Calculated properties

DFT-r2SCAN gives YSi (space group Cmcm) a N(EF) of 0.56 per eV per atom.
DFT-HSE06 predicts that Ca₃CoO₄ (space group I-43m) has a theoretical direct band gap of 4.23 eV.
DFT-r2SCAN gives La₂ScIn (space group I4/mmm) an avg. Bader vol. (La) of 28.4 Å³, an avg. Bader vol. (Sc) of 21.2 Å³ and an avg. Bader vol. (In) of 40.1 Å³.
r2SCAN+U+rVV10 predicts that Ag₂MnI₄ (space group P-42m) has a hull distance of 53 meV per atom, a theoretical density of 5.16 g/cm^3 and a heat of formation with spin-orbit effects included of -0.450 eV atom⁻¹.